Q: What does Boltzmann equation in r2SCAN give for ZnInAsTe (R3m)?
A: The κL anisotropy (max/min) at room temperature from the r²SCAN phonon BTE is 1.24, the lattice thermal conductivity along the least conductive direction at room temperature (BTE, r2SCAN) is 10.14 W m⁻¹ K⁻¹, the mode-averaged phonon linewidth normalized by frequency at room temperature with the r2SCAN meta-GGA is 1.5 % and the lattice thermal conductivity (κxx + κyy + κzz)/3 at room temperature (r2SCAN, BTE) is 11.77 W m⁻¹ K⁻¹.

Task: estimate the Boltzmann equation in r2SCAN result for spinel MgRh2O4.
Answer: κL anisotropy (max/min) at room temperature from the r²SCAN phonon BTE 1.00, lattice thermal conductivity along the least conductive direction at room temperature (BTE, r2SCAN) 55.91 W m⁻¹ K⁻¹, mode-averaged phonon linewidth normalized by frequency at room temperature with the r2SCAN meta-GGA 0.5 % and lattice thermal conductivity (κxx + κyy + κzz)/3 at room temperature (r2SCAN, BTE) 55.91 W m⁻¹ K⁻¹

Q: What does Boltzmann equation in r2SCAN+rVV10 give for Cu2BeSnTe4 (I-4, no. 82)?
A: The κL anisotropy (max/min) at room temperature from the r²SCAN phonon BTE is 1.17, the lattice thermal conductivity along the least conductive direction at room temperature (BTE, r2SCAN) is 8.34 W m⁻¹ K⁻¹, the mode-averaged phonon linewidth normalized by frequency at room temperature in r2SCAN with van der Waals corrections is 1.0 % and the lattice thermal conductivity (κxx + κyy + κzz)/3 at room temperature (r2SCAN, BTE) is 9.31 W m⁻¹ K⁻¹.

Q: What does Boltzmann equation in r2SCAN give for GdYH2O2 (Pmc21) (remark: without scattering by spins)?
A: The κL anisotropy (max/min) at room temperature from the r²SCAN phonon BTE is 1.27, the smallest principal value of the lattice thermal conductivity tensor at room temperature calculated with the r²SCAN functional is 13.3 W m⁻¹ K⁻¹ and the lattice thermal conductivity (κxx + κyy + κzz)/3 at room temperature (r2SCAN, BTE) is 15.39 W m⁻¹ K⁻¹.